Formula  Symmetry  Functional  Result
Ba8As5H  I-4  r2SCAN+rVV10  formation energy relative to the convex hull 18 meV/atom; cohesive energy E_c 3.81 eV atom⁻¹; ρ 5.09 g cm⁻³
Bi2PbSe2S2  R-3m  r2SCAN+rVV10  formation energy relative to the convex hull 1 meV/atom; cohesive energy E_c 3.33 eV atom⁻¹; ρ 7.31 g cm⁻³; formation energy with SOC -0.400 eV atom⁻¹